{"formula": "Np1 Si1", "sg": "Pnma", "xc": "r²SCAN", "interband ε2 (0.5 eV)": 29, "interband ε2 (0.75 eV)": 26, "interband ε2 (1 eV)": 22, "interband ε2 (1.25 eV)": 20, "interband ε2 (1.5 eV)": 18, "interband ε2 (2 eV)": 16}
{"formula": "Ag2 Cu1 Mg4", "sg": "R3̄m", "xc": "r²SCAN", "interband ε2 (3 eV)": 5.4, "interband ε2 (5 eV)": 1.9}
{"formula": "Sc1 Si1 Zn11", "sg": "C2/m", "xc": "r²SCAN", "interband ε2 (0.5 eV)": 74, "interband ε2 (0.75 eV)": 53, "interband ε2 (1 eV)": 50, "interband ε2 (1.25 eV)": 53, "interband ε2 (1.5 eV)": 48, "interband ε2 (2 eV)": 42}
{"formula": "ScFe4B2", "sg": "Cmmm", "xc": "r²SCAN", "interband ε2 (0.5 eV)": 69, "interband ε2 (0.75 eV)": 71, "interband ε2 (1 eV)": 44, "interband ε2 (1.25 eV)": 31, "interband ε2 (1.5 eV)": 25, "interband ε2 (2 eV)": 18}
{"formula": "Sr2Rh4GaAs3", "sg": "P-4m2", "xc": "r²SCAN", "interband ε2 (3 eV)": 7.8, "interband ε2 (5 eV)": 5.4}
{"formula": "Al1 Ga2 Ti1", "sg": "I4/mmm", "xc": "r²SCAN", "interband ε2 (0.5 eV)": 18, "interband ε2 (0.75 eV)": 19, "interband ε2 (1 eV)": 13, "interband ε2 (1.25 eV)": 15, "interband ε2 (1.5 eV)": 20, "interband ε2 (2 eV)": 23}
{"formula": "N2 P1 Ti4 Zn1", "sg": "P6̄m2", "xc": "r²SCAN", "interband ε2 (3 eV)": 14, "interband ε2 (5 eV)": 11}
{"formula": "Hf1 S2 Sn1", "sg": "R3̄m", "xc": "r²SCAN", "interband ε2 (3 eV)": 8.7, "interband ε2 (5 eV)": 5.3}
{"formula": "Ag1 Ir1 Te4", "sg": "P2/m", "xc": "r2SCAN+rVV10", "interband ε2 (0.5 eV)": 21, "interband ε2 (0.75 eV)": 35, "interband ε2 (1 eV)": 29, "interband ε2 (1.25 eV)": 23, "interband ε2 (1.5 eV)": 21, "interband ε2 (2 eV)": 16}
{"formula": "Al2 Ga1 Ir2 Ni1 Ti3", "sg": "Amm2", "xc": "r²SCAN", "interband ε2 (3 eV)": 18, "interband ε2 (5 eV)": 11}
{"formula": "Mo2 Nb2 W1", "sg": "Cmcm", "xc": "r²SCAN", "interband ε2 (3 eV)": 20, "interband ε2 (5 eV)": 23}
{"formula": "O3 Si1 Yb1", "sg": "Pm3̄m", "xc": "r²SCAN", "interband ε2 (3 eV)": 1.3, "interband ε2 (5 eV)": 1.1}
{"formula": "Al4 La1 Zn2", "sg": "Cmmm", "xc": "r²SCAN", "interband ε2 (3 eV)": 16, "interband ε2 (5 eV)": 4.3}
{"formula": "As1 Mg2 Rh5 Si2", "sg": "P4/mbm", "xc": "r²SCAN", "interband ε2 (0.5 eV)": 60, "interband ε2 (0.75 eV)": 39, "interband ε2 (1 eV)": 36, "interband ε2 (1.25 eV)": 31, "interband ε2 (1.5 eV)": 24, "interband ε2 (2 eV)": 22}
{"formula": "Ga1 In3 Sr1", "sg": "I4mm", "xc": "r²SCAN", "interband ε2 (0.5 eV)": 58, "interband ε2 (0.75 eV)": 21, "interband ε2 (1 eV)": 18, "interband ε2 (1.25 eV)": 25, "interband ε2 (1.5 eV)": 33, "interband ε2 (2 eV)": 28}
{"formula": "ZrTe₂ (zirconium ditelluride)", "sg": "R3̄m", "xc": "r2SCAN+rVV10", "interband ε2 (3 eV)": 4.9, "interband ε2 (5 eV)": 9.3}
{"formula": "Mg3Pd2In2", "sg": "R-3m", "xc": "r²SCAN", "interband ε2 (0.5 eV)": 40, "interband ε2 (0.75 eV)": 24, "interband ε2 (1 eV)": 22, "interband ε2 (1.25 eV)": 24, "interband ε2 (1.5 eV)": 16, "interband ε2 (2 eV)": 20}
{"formula": "Ge3 Ir4 La2 Ti1", "sg": "P4̄m2", "xc": "r²SCAN", "interband ε2 (0.5 eV)": 53, "interband ε2 (0.75 eV)": 37, "interband ε2 (1 eV)": 24, "interband ε2 (1.25 eV)": 19, "interband ε2 (1.5 eV)": 15, "interband ε2 (2 eV)": 17}
{"formula": "Sr3Ni4Ge4", "sg": "Immm", "xc": "r²SCAN", "interband ε2 (3 eV)": 6.5, "interband ε2 (5 eV)": 6.2}
{"formula": "Ti5Ru4Ag", "sg": "P4/mmm", "xc": "r²SCAN", "interband ε2 (3 eV)": 26, "interband ε2 (5 eV)": 12}
{"formula": "Ge2 Hf2 Nb1", "sg": "P4/mbm", "xc": "r²SCAN", "interband ε2 (0.5 eV)": 43, "interband ε2 (0.75 eV)": 30, "interband ε2 (1 eV)": 30, "interband ε2 (1.25 eV)": 27, "interband ε2 (1.5 eV)": 23, "interband ε2 (2 eV)": 16}
{"formula": "AgIn2Ga", "sg": "Amm2", "xc": "r²SCAN", "interband ε2 (3 eV)": 7.7, "interband ε2 (5 eV)": 2.1}
{"formula": "Ag6 Ba1 Zn6", "sg": "Immm", "xc": "r²SCAN", "interband ε2 (0.5 eV)": 103, "interband ε2 (0.75 eV)": 64, "interband ε2 (1 eV)": 48, "interband ε2 (1.25 eV)": 35, "interband ε2 (1.5 eV)": 21, "interband ε2 (2 eV)": 14}
{"formula": "Ti4PN3", "sg": "P63/mmc", "xc": "r²SCAN", "interband ε2 (3 eV)": 7.4, "interband ε2 (5 eV)": 8.4}